First-principles data

Ag6Te in P4/mmm, no. 123 was studied in r2SCAN+rVV10, where its volume of the unit cell equals 139.3 Å³, its number of atoms in the cell equals 7 and its volume per atom equals 19.90 Å³.